Calculated properties

Crystal & Space group & Case & Method & Remark & Result \\
\hline
Ni$_{20}$V$_3$B$_6$ & Fm-3m, #225 & - & r²SCAN & - & K$_0$ 257 GPa \\
rutile GeO$_2$ & P4$_2$/mnm, #136 & interstitial B (B$_{i}$) diffusion, 3+ charge state & HSE & - & migration barrier along [0 0 1] 1.03 eV \\
Bi$_2$GeO$_5$ (100)/As$_2$Te$_3$ (001) & - & - & r2SCAN+rVV10 & - & W$_{sep}$ 0.382 J/m^2; shortest nearest-neighbour distance across the interface 2.57 angstrom; interface dipole 0.227 eV \\
GaAlAs2 & P2/m & - & M06-2X & - & computed band gap 2.7 eV \\
Sr$_3$Te$_2$S & P-3m1, #164 & - & r2SCAN+rVV10 & - & E$_f$ -2.2 eV per atom \\
PtPd$_5$Fe$_2$ & I4/mmm, #139 & - & GGA-PBEsol & - & E$_f$ -0.1 eV per atom \\
Sr$_2$O$_5$S & C2/m, #12 & - & r²SCAN & has imaginary modes & most negative phonon frequency -41 cm⁻¹; high-frequency edge of the phonon DOS 1213 cm⁻¹; highest long-wavelength LO phonon frequency ω$_{LO}$ 1213 cm⁻¹ \\
GaLaTe$_2$ & R-3m, #166 & - & HSE & - & computed band gap 0.9 eV \\
TiSc$_4$As$_5$ & I4/m, #87 & - & r²SCAN & - & stiffness coefficient c$_{11}$ 206 GPa; stiffness coefficient c$_{12}$ 51.8 GPa; stiffness coefficient c$_{13}$ 36.1 GPa; stiffness coefficient c$_{33}$ 221 GPa; stiffness coefficient c$_{44}$ 50.1 GPa; stiffness coefficient c$_{66}$ 65.4 GPa \\
BiCoSe2 & R-3m & - & r²SCAN & - & computed fundamental gap including spin–orbit effects 0.00 eV \\
K2Mg(CO3)2 & R-3m & - & LDA & - & c$_{33}$ 72.2 GPa; c$_{44}$ 8.0 GPa; c$_{66}$ 68.3 GPa \\
LaHICl & P6$_3$mc, #186 & at T = 600 K & r2SCAN+rVV10 & - & κ$_{ph}$ ∥ a 3.6 W/m·K; κ$_L$ along b 3.6 W/m·K; lattice part of the thermal conductivity along c 0.53 W/m·K \\
SrCaSi (001)/Nb$_2$O$_5$ (100) interface & - & - & r2SCAN+rVV10 with HSE06 band edges & - & barrier height for holes going from the film to the substrate 3.56 eV; barrier height for electrons going from the substrate to the film 0.29 eV \\
Al$_3$Rh$_2$Nb & P4/mmm, #123 & (001) plane strained biaxially by +1% & PET-OMat-S (machine-learned potential) & - & cell volume per atom 15 A^3/atom \\
Pd$_2$Ga on top of SiGe (110) & - & - & r²SCAN & - & γ$_{int}$ 0.40 J/m^2 \\
Bi$_6$IrRh & P-1, #2 & - & r2SCAN+rVV10 & - & shortest Rh–Bi distance 2.70 angstrom; shortest Ir–Bi distance 2.73 angstrom \\